First-principles data

crystal & symmetry & method & result & expt. \\
\hline
hexagonal Y₃Hf₃CoTe₂ & P-62m, no. 189 & r2SCAN & energy above hull 117 meV/atom; cohesive energy 5.20 eV/atom; states at Fermi level 0.78 per eV per atom; unenhanced Sommerfeld coefficient 16.56 mJ/(mol K²); density 8.68 g/cm³; formation energy with spin-orbit coupling -0.668 eV/atom & - \\
Rb2CuAmCl6 & C2/m & r²SCAN+rVV10 & energy above hull 52 meV/atom; cohesive energy 3.64 eV/atom; states at Fermi level 0.34 per eV per atom; unenhanced Sommerfeld coefficient 8.0 mJ/(mol K²); density 4.17 g/cm³; formation energy with spin-orbit coupling -2.015 eV/atom & - \\
Ti3Cr2Ga6 & Pmmn & r2SCAN & energy above hull 32 meV/atom; cohesive energy 3.82 eV/atom; states at Fermi level 0.67 per eV per atom; unenhanced Sommerfeld coefficient 17.4 mJ/(mol K²); density 6.53 g/cm³ & - \\
orthorhombic Ca₃LaB₂₄ & Cmmm, no. 65 & r2SCAN & energy above hull 0.0 meV/atom; cohesive energy 6.19 eV/atom; states at Fermi level 0.05 per eV per atom; unenhanced Sommerfeld coefficient 3.6 mJ/(mol K²); density 3.04 g/cm³ & - \\
Ag14AuZn & Amm2 & r2SCAN & energy above hull 14 meV/atom; cohesive energy 2.83 eV/atom; states at Fermi level 0.26 per eV per atom; unenhanced Sommerfeld coefficient 9.8 mJ/(mol K²); density 10.75 g/cm³; formation energy with spin-orbit coupling -0.018 eV/atom & - \\
orthorhombic Ti₂TaCo₃ & Imma, no. 74 & r2SCAN & energy above hull 11 meV/atom; cohesive energy 5.58 eV/atom; states at Fermi level 0.60 per eV per atom; unenhanced Sommerfeld coefficient 8.52 mJ/(mol K²); density 9.14 g/cm³; formation energy with spin-orbit coupling -0.333 eV/atom & - \\
hexagonal LaNiCu₄ & P-6m2, no. 187 & r2SCAN & energy above hull 0.0 meV/atom; cohesive energy 4.20 eV/atom; states at Fermi level 0.47 per eV per atom; unenhanced Sommerfeld coefficient 6.72 mJ/(mol K²); density 8.29 g/cm³ & LaNiCu4 (Haucke compound, P6/mmm): Sommerfeld coefficient 10.08 mJ/(mol K²) (polycrystal, low-temperature calorimetry) \\
tetragonal Ba₉In₄H & I4/m, no. 87 & r2SCAN & energy above hull 3 meV/atom; cohesive energy 2.61 eV/atom; states at Fermi level 1.18 per eV per atom; unenhanced Sommerfeld coefficient 38.8 mJ/(mol K²); density 4.78 g/cm³ & - \\
tetragonal TiTa & P4/mmm, no. 123 & r2SCAN & energy above hull 79 meV/atom; cohesive energy 6.25 eV/atom; states at Fermi level 1.43 per eV per atom; unenhanced Sommerfeld coefficient 6.74 mJ/(mol K²); density 10.74 g/cm³; formation energy with spin-orbit coupling 0.069 eV/atom & - \\
orthorhombic La₂IrZn₅ & Cmcm, no. 63 & r2SCAN & energy above hull 54 meV/atom; cohesive energy 3.23 eV/atom; states at Fermi level 0.60 per eV per atom; unenhanced Sommerfeld coefficient 11.20 mJ/(mol K²); density 8.28 g/cm³; formation energy with spin-orbit coupling -0.431 eV/atom & - \\
hexagonal MoNi₃Pt₃ & P6₃/m, no. 176 & r2SCAN & energy above hull 118 meV/atom; cohesive energy 5.33 eV/atom; states at Fermi level 0.72 per eV per atom; unenhanced Sommerfeld coefficient 11.90 mJ/(mol K²); density 15.29 g/cm³; formation energy with spin-orbit coupling -0.096 eV/atom & - \\
monoclinic BaCuN & C2/c, no. 15 & r2SCAN & energy above hull 0.0 meV/atom; cohesive energy 4.06 eV/atom; states at Fermi level 0.02 per eV per atom; unenhanced Sommerfeld coefficient 0.18 mJ/(mol K²); density 5.76 g/cm³ & - \\
orthorhombic Tb₆Ni₂Ga & Immm, no. 71 & r2SCAN & energy above hull 6 meV/atom; states at Fermi level 0.83 per eV per atom; unenhanced Sommerfeld coefficient 17.55 mJ/(mol K²); density 8.57 g/cm³ & - \\
Y3Pd4In7 & C2/m & r2SCAN & energy above hull 48 meV/atom; cohesive energy 3.95 eV/atom; states at Fermi level 0.43 per eV per atom; unenhanced Sommerfeld coefficient 14.0 mJ/(mol K²); density 8.13 g/cm³ & - \\
orthorhombic MgPd₂P & Pnma, no. 62 & r2SCAN & energy above hull 4 meV/atom; cohesive energy 4.00 eV/atom; states at Fermi level 0.26 per eV per atom; unenhanced Sommerfeld coefficient 2.44 mJ/(mol K²); density 7.20 g/cm³ & - \\
tetragonal BaMg₄Au₄ & P4₂/nmc, no. 137 & r2SCAN & energy above hull 41 meV/atom; cohesive energy 3.10 eV/atom; states at Fermi level 0.35 per eV per atom; unenhanced Sommerfeld coefficient 7.56 mJ/(mol K²); density 8.15 g/cm³; formation energy with spin-orbit coupling -0.600 eV/atom & - \\